Computed values

Task: estimate the r2SCAN meta-GGA result for Ni8Pd (space group I4/mmm).
Answer: heat of formation 0.0 eV/atom